First-principles data

When the (20-1) surface of Cu6Zn3Sn3Se4S8 (space group Cm) (ending in Zn3Sn3S6 over Cu6Se4S2, from the bulk band edges) is calculated with r2SCAN meta-GGA, the valence band maximum below the vacuum level is 5.23 eV.
When a 4H-SnSe2(0001) slab (top layer Se, then Sn, from the bulk band edges) is calculated with r²SCAN+rVV10, the valence band maximum below the vacuum level is 6.24 eV.
We ran DFT-LDA on the (010) surface of KCl2 (space group C2/m) (10.8 Å film) and found that its valence band maximum below the vacuum level is 5.79 eV.
When the (010) surface of ZnBe2Se3 (space group Cc) (ending in ZnBeSe over Se, from the bulk band edges) is calculated with r2SCAN meta-GGA, the valence band maximum below the vacuum level is 6.02 eV.
When a SrPdWO6(0001) slab (space group P312) (top layer half a plane of Sr, then 3 O, from the bulk band edges) is calculated with HSE06 hybrid DFT, the valence band maximum below the vacuum level is 5.21 eV.
When a MgBr2(01-13) slab (space group P-3m1) (top layer Br, then Mg, from the bulk band edges) is calculated with HSE06 hybrid DFT, the valence band maximum below the vacuum level is 7.75 eV.
When a Bi3ScSe6(001) slab (space group P21/m) (top layer Se, then Se, Bi and Bi, from the bulk band edges) is calculated with HSE06 hybrid DFT, the valence band maximum below the vacuum level is 5.92 eV.
When a cubic BaSnO3(100) slab (space group Pm-3m) (top layer SnO2, then BaO, from the bulk band edges) is calculated with r2SCAN meta-GGA, the valence band maximum below the vacuum level is 6.00 eV. Experimentally, BaSnO3 (Pm-3m) has a surface ionisation energy of 7.01 eV.
When a beta-Sr2SiO4(001) slab (top layer Sr, then O, from the bulk band edges) is calculated with HSE06 hybrid DFT, the valence band maximum below the vacuum level is 5.20 eV.
When the (110) surface of Ga2VMoO6 (space group C2/c) (ending in O over V, from the bulk band edges) is calculated with r²SCAN+U, the valence band maximum below the vacuum level is 5.86 eV.
We ran r2SCAN meta-GGA on a (10-11)-oriented surface of geikielite (MgTiO3) (space group R-3) (thickness t = 8.3 Å) and found that its valence band maximum below the vacuum level is 6.43 eV.
We ran r2SCAN meta-GGA on an ordered Sn0.5Ge0.5O2(100) slab (space group Cmmm) (top layer O, then SnGeO2, from the bulk band edges) and found that its valence band maximum below the vacuum level is 8.66 eV.
We ran r2SCAN meta-GGA on a Sr2CaO3(10-11) slab (space group P-3m1) (top layer half a plane of Ca, then O, from the bulk band edges) and found that its valence band maximum below the vacuum level is 3.46 eV.
We ran HSE06 hybrid DFT on a Zn3Ta2O8(11-1) slab (space group C2/c) (top layer 2 O, then Zn and ZnTaO, from the bulk band edges) and found that its valence band maximum below the vacuum level is 8.72 eV.
When a CaHgBr2(11-20) slab (space group R-3m) (thickness t = 8.3 Å) is calculated with DFT-LDA, the valence band maximum below the vacuum level is 4.46 eV.
When a berlinite-type GaPO4(10-11) slab (top layer half a plane of Ga, then GaO, from the bulk band edges) is calculated with r2SCAN meta-GGA, the valence band maximum below the vacuum level is 9.15 eV.
We ran r²SCAN+rVV10 on an In2WO4(011) slab (space group P212121) and found that its valence band maximum below the vacuum level is 5.56 eV.
We ran r2SCAN meta-GGA on the (110) surface of NaLiF2 (space group P4/mmm) and found that its valence band maximum below the vacuum level is 7.29 eV.
We ran r2SCAN meta-GGA on a Ba2CuSi2O7(001) slab (space group P-421m) (top layer 2 Ba, then 2 O, from the bulk band edges) and found that its valence band maximum below the vacuum level is 2.49 eV.
We ran SG4 on the (010) surface of CoPS (space group P21/c) (10.7 Å film) and found that its valence band maximum below the vacuum level is 4.89 eV.
When a PbBiTeI3(001) slab (space group P-4m2) is calculated with r²SCAN+rVV10, the valence band maximum below the vacuum level is 5.76 eV.
When a CuGaTeS(101) slab (space group I212121) (top layer Cu, then S, from the bulk band edges) is calculated with HSE06 hybrid DFT, the valence band maximum below the vacuum level is 5.38 eV.
When a HgF2(0001) slab (space group P-3m1) is calculated with r²SCAN+D4, the valence band maximum below the vacuum level is 8.25 eV.
We ran r2SCAN meta-GGA on a LiTbSe2(0001) slab (space group R-3m) (top layer half a plane of Li, then Se, from the bulk band edges) (remark: 4f levels left out) and found that its valence band maximum below the vacuum level is 4.64 eV.